Calculated properties

[r2SCAN+D3(BJ)] rhombohedral Ga2STe (space group R3m): unit-cell volume (hexagonal axes) = 310.2 Å³, number of formula units Z = 3, volume per atom = 25.85 Å³